Compound	Space group	Functional	Theoretical band gap Eg [eV]
Sc6NpO12	R-3, rhombohedral	HSE06 hybrid DFT	4.02